Compound  Symmetry  Functional  Remark  Semi-local surface gap normalised to the bulk value, Eg,surf/Eg,bulk [%]
Ca₂P₂Se₆  P2₁/c, monoclinic  derived from a search for surface states (r2SCAN+rVV10)  may differ on a face or cut of like energy  99
HgZn₂Te₂S  Cmc2₁, orthorhombic  derived from a search for surface states (r2SCAN+rVV10)  may differ on a face or cut of like energy  100